First-principles data

Within DFT (PBEsol), a nanosheet of Hf2TiSe2Te4 is found to have a work function of 5.0 eV.

Within r²SCAN+rVV10, the (20-1) facet of Pr3NiTe in #11 (NM calculation) is found to have a work function of 3.0 eV.

Within r2SCAN meta-GGA, the (001) facet of La2GaGe2 in #12 is found to have a work function of 3.8 eV.

Within DFT (PBEsol), the (110) surface of HfTiPdCu in P4mm (9.1 Å film) is found to have a work function of 4.3 eV.

The (110) facet of Ag2CdSnTe4 in #121 (terminated by Ag2Te2 over CdSnTe2) was studied in r²SCAN+rVV10, where its work function equals 5.5 eV.

The (001) facet of SrGa2Al in #62 (d_slab = 5.7 Å) was studied in DFT (PBEsol) (remark: doubtful), where its work function equals 3.5 eV.

Within r2SCAN meta-GGA, the (310) facet of Nb5Si3 in #140 is found to have a work function of 4.0 eV.

The (10-10) surface of Ti2GeC MAX phase in P63/mmc was studied in r2SCAN meta-GGA, where its work function equals 4.0 eV.

Within r2SCAN meta-GGA, the (100) facet of Fe2AlGe in #123 (terminated by FeAl over FeGe) is found to have a work function of 4.5 eV.

The (20-1) facet of Ba3Zn4Si2 in #12 (terminated by Ba over Zn) was studied in r2SCAN meta-GGA, where its work function equals 2.0 eV.

Within optB86b-vdW, the (110) facet of TaCoCuAl in #216 (d_slab = 10.5 Å) is found to have a work function of 4.8 eV.

The (100) facet of ScNbSi in #139 (d_slab = 7.7 Å) was studied in DFT (PBEsol), where its work function equals 3.7 eV.

The (100) facet of Ca2Fe2Ge2C in #12 (terminated by half a plane of Ca over Ge) was studied in r2SCAN meta-GGA, where its work function equals 3.5 eV.

Within r2SCAN meta-GGA, the (10-1) facet of Nb3NiSi3 in #12 (NM calculation) is found to have a work function of 4.1 eV.

The (100) facet of Ir4Ge5 in #116 (terminated by Ge over Ge and Ge) was studied in r2SCAN meta-GGA, where its work function equals 4.8 eV.

Within r²SCAN+SOC, the (10-10) facet of MoPt5 in #189 (d_slab = 16.6 Å) is found to have a work function of 5.3 eV.

The (010) facet of Ru3Co2Ni2 in #8 (d_slab = 6.4 Å) was studied in HSE06 hybrid DFT (remark: doubtful: the run may have ended in a false, metastable or unconverged electronic or spin state), where its work function equals 4.2 eV.

Within r2SCAN meta-GGA, the (101) surface of LaPd2Si2 in I4/mmm (ending in half a plane of La over Pd) is found to have a work function of 2.6 eV.

The (111) facet of BaIrP in #198 (terminated by Ir over 3 P) was studied in r2SCAN meta-GGA, where its work function equals 3.6 eV.

Within DFT-LDA, a (100) film of NbNiAs (about 9 Å thick, with P for the outermost As) is found to have a work function of 4.8 eV.

The (010) surface of Sr4Ca3Sn3N2 in Cmmm (ending in N over SrCa) was studied in r2SCAN meta-GGA, where its work function equals 2.3 eV.

Within r2SCAN meta-GGA, the (010) facet of Ruddlesden–Popper La4Co3O10 in #14 (terminated by half a plane of O over O, pattern: 2 of 2 that end so) is found to have a work function of 4.5 eV.

Within r2SCAN meta-GGA, the (130) surface of BiTi8O7 in Cmmm (ending in Bi over O) is found to have a work function of 4.0 eV.

Within r2SCAN meta-GGA, the (110) facet of HfPtAl in #216 is found to have a work function of 4.0 eV.